Simulation summary

r2SCAN+rVV10 gives PaCl5 (space group C2/c) a m$_e$*[001] of 11 m₀.
r2SCAN meta-GGA gives NaLi$_2$YAs$_2$ (space group P$\bar{3}$m1, trigonal) a conduction-band effective mass parallel to the ab plane of 0.41 m₀ and a m$_e$*[001] of 0.84 m₀.
r2SCAN+U gives SrMnO(BO$_3$) (space group Pnma, orthorhombic) a m$_e$*[001] of 4.1 m₀, a m$_e$*[010] of 5.7 m₀ and an electron m* (∥ a) of 7.1 m₀.
r2SCAN+rVV10 predicts that Na$_3$Sr$_3$Sb$_2$As (space group P$\bar{6}$2m, hexagonal) has a conduction-band effective mass parallel to the ab plane of 0.88 m₀ and a m$_e$*[001] of 0.14 m₀.
r2SCAN+rVV10 gives Bi$_4$SnS$_7$ (space group P2$_1$/m, monoclinic) a m$_e$*[010] of 0.18 m₀, an electron effective mass m$_e$* at 20° from a of 0.51 m₀ and an electron effective mass at 8° from [101] of 2.3 m₀.
r2SCAN meta-GGA predicts that CaGa2As2O7 (space group R32) has a conduction-band effective mass parallel to the ab plane of 1.1 m₀.
r2SCAN+rVV10 gives K$_2$CuAsCl$_6$ (space group C2, monoclinic) an electron effective mass at 21° from [101] of 0.31 m₀, a m$_e$*[010] of 0.73 m₀ and an electron effective mass at 8° from [10$\bar{1}$] of 0.96 m₀.
r2SCAN+rVV10 gives LiCeBiS$_4$ (space group Imma, orthorhombic) a m$_e$*[010] of 16 m₀.
r2SCAN meta-GGA predicts that Ag3ZnF8 (space group Cm) has a m$_e$*[010] of 6.4 m₀, an electron effective mass at 15° from c* of 10 m₀ and an electron effective mass m$_e$* at 15° from a of 39 m₀.
r2SCAN meta-GGA gives ZrOSe (space group P4/nmm, tetragonal) a conduction-band effective mass parallel to the ab plane of 0.35 m₀ and a m$_e$*[001] of 1.0 m₀.
r2SCAN meta-GGA gives LiFePuO$_6$ (space group P4$_2$nm, tetragonal) a conduction-band effective mass parallel to the ab plane of 26 m₀ and a m$_e$*[001] of 30 m₀.
r2SCAN+rVV10 gives RhIrCl$_6$ (space group C2, monoclinic) an electron effective mass at 4° from [101] of 1.3 m₀, a m$_e$*[010] of 6.6 m₀ and an electron effective mass at 3° from [10$\bar{1}$] of 19 m₀.
r2SCAN meta-GGA predicts that LaPO$_4$ (space group Cmcm, orthorhombic) has a m$_e$*[001] of 12 m₀ and a m$_e$*[010] of 40 m₀.
r2SCAN meta-GGA gives CuGaTeS (space group Cc, monoclinic) a m$_e$*[001] of 0.12 m₀, a m$_e$*[010] of 0.14 m₀ and a conduction-band effective mass along the bc-plane normal of 0.15 m₀.
r2SCAN meta-GGA predicts that Cd$_2$(SO$_4$)(OH)$_2$ (space group C2/c, monoclinic) has a m$_e$*[010] of 0.40 m₀, a m$_e$* (9° from [001]) of 0.43 m₀ and a m$_e$* (9° from a*) of 0.47 m₀.
r2SCAN+rVV10 predicts that C$_{29}$H$_{28}$O$_4$ (space group I$\bar{4}$, tetragonal) has a m$_e$*[001] of 2.7 m₀.
r2SCAN+rVV10 gives LiAuI$_4$ (space group P2$_1$/c, monoclinic) a m$_e$* (9° from [001]) of 0.46 m₀, a m$_e$* (9° from a*) of 0.67 m₀ and a m$_e$*[010] of 3.0 m₀.
r2SCAN meta-GGA predicts that PbMgSi$_2$O$_6$ (space group C2/c, monoclinic) has a m$_e$* (8° from [001]) of 0.58 m₀, a m$_e$*[010] of 0.80 m₀ and a m$_e$* (8° from a*) of 2.3 m₀.
r2SCAN+rVV10 gives C$_4$H$_{12}$N$_4$O$_6$ (space group C2/c, monoclinic) a m$_e$*[010] of 3.8 m₀, a m$_e$*[001] of 4.2 m₀ and a conduction-band effective mass along the bc-plane normal of 20 m₀.
r2SCAN meta-GGA predicts that tetragonal Zn4CsAs3 (space group #123) has a conduction-band effective mass parallel to the ab plane of 0.15 m₀ and a m$_e$*[001] of 28 m₀.
r2SCAN+U gives YVO$_3$ (space group Imma, orthorhombic) an electron m* (∥ a) of 2.4 m₀, a m$_e$*[010] of 5.8 m₀ and a m$_e$*[001] of 8.2 m₀.
r2SCAN+rVV10 predicts that SrSe$_3$ (space group P$\bar{4}$2$_1$m, tetragonal) has a conduction-band effective mass parallel to the ab plane of 0.53 m₀ and a m$_e$*[001] of 3.3 m₀.
r2SCAN meta-GGA predicts that CsNO2 (space group P3121) has a conduction-band effective mass parallel to the ab plane of 6.0 m₀ and a m$_e$*[001] of 12 m₀.
r2SCAN meta-GGA gives HfO(SO$_4$) (space group C2/c, monoclinic) an electron m* (∥ a) of 0.86 m₀ and a m$_e$*[010] of 18 m₀.